First-principles data

Task: estimate the r2SCAN+rVV10 result for C8H12CuN4O6V2 (P21/c).
Answer: cell volume V (66 atoms) 645.5 Å³

Q: What does DFT (r2SCAN) give for Ag2V3PoS6 (P-62m)?
A: The volume of the unit cell is 221.0 Å³ and the number of formula units Z is 1.